[r2SCAN+rVV10] BiCrTe2 in R-3m: bulk modulus = 50 GPa
[r2SCAN meta-GGA] ordered Ba0.5Sr0.5Al2O4 in Imm2, absolute temperature 300 K: lattice thermal conductivity along the a axis = 3.7 W/(m K), κph ∥ b = 3.8 W/(m K), κph ∥ c = 3.7 W/(m K)
[r2SCAN shifted to the HSE06 gap] CaSn(PO4)2 in P-3: no(589 nm) = 1.69, c-axis refractive index at 589 nm = 1.74
[r2SCAN+rVV10] Ti2Te3Se in Pm: CIE L* = 65, CIELAB a* = 0.00, b* coordinate in CIELAB colour space = -2, chroma C* = 2
[r2SCAN+U] UNbO5 in P2221: electron effective mass along c = 1.2 m_e, effective electron mass in the b direction = 1.6 m_e, effective mass of electrons along the crystallographic a axis = 25 m_e
[r2SCAN meta-GGA] V6CrGa in Pm-3: modulus of rigidity = 89.9 GPa, modulus of elasticity in tension = 230 GPa, Poisson's ratio ν = 0.28, density = 6.71 g cm⁻³, bulk modulus −V(∂P/∂V) = 171 GPa, universal anisotropy = 0.08
[r2SCAN meta-GGA] La2ScMg in P4/mmm: Im ε_inter at ħω = 0.5 eV = 65, Im ε_inter at ħω = 0.75 eV = 45, Im ε_inter at ħω = 1 eV = 36, Im ε_inter at ħω = 1.25 eV = 26, Im ε_inter at ħω = 1.5 eV = 28, Im ε_inter at ħω = 2 eV = 18
[SOGGA] CdRhTe in F-43m: lowest ω_opt(Γ) (< 0 if imaginary) = 128.0 cm^-1
[r2SCAN+U] Cs4BiFeO6 in Pmmn: density = 5.82 g cm⁻³, decomposition energy (negative if stable) = 33 meV atom⁻¹
[r2SCAN+U] Na2MnIn2O6 in C2/m: formation energy from the elements = -1.90 eV/atom
[DFT-LDA] ordered Ba0.25Ca0.75S in Cmmm, +1.5% shear deformation between [001] and [100]: computed energy gap = 2.01 eV
[r2SCAN+rVV10 with HSE06 band edges] orthorhombic TiSi(001) contact on monoclinic Ga2O3(100) (remark: this method failed a lab check: a barrier's change between two metals on one substrate): n-SBH = 0.08 eV, p-SBH = 4.09 eV